Computed values

* SnGeSSe3 [P3m1], +2.4% biaxial strain in the (0001) plane: LDA (remark: doubtful: the gap is so narrow that the bands may be crossed or inverted) computed minimum direct band gap 0.293 eV
* MgO [Fm-3m, #225], -2% [001] uniaxial strain: evGW0@r2SCAN computed minimum direct band gap 8.282 eV; vs measured: unstrained MgO (rocksalt, Fm-3m): band gap 7.5 eV (approximate value)
* SrAs2O6 [C2/m, #12]: DSH computed minimum direct band gap 6.123 eV
* Pt4TiSSe9 [P3m1, #156], using the Hf4TiSSe9 cell parameters: HSE computed minimum direct band gap 0.621 eV
* Mg2SSe [R-3m, #166]: DD-RSH-CAM computed minimum direct band gap 4.016 eV
* Cs2Sb2STe2Se [P1, #1], using the Rb2Sb2STe2Se cell parameters: HSE computed minimum direct band gap 1.947 eV
* InAl3BN5 [Cm, #8]: HSE computed minimum direct band gap 3.498 eV, hole effective mass (harmonic mean over directions) 0.930 m_0
* Mg6GeO8 [Fm-3m], at 12 GPa: HSE computed minimum direct band gap 6.703 eV
* CdBr2, 2D form, in-plane uniaxial ε = -1%, ⊥ shortest lattice translation: r²SCAN computed minimum direct band gap 3.929 eV
* Ti2ZnBr4 [C2/m, #12]: LDA (remark: doubtful: the gap is so narrow that the bands may be crossed or inverted) computed minimum direct band gap 0.242 eV
* MgCdZn2Se4 [I-42m, #121]: GGA-PBEsol computed minimum direct band gap 1.277 eV
* HfSn4Se10 [P-3m1, #164], -0.75% (0001) biaxial strain: LDA computed minimum direct band gap 0.843 eV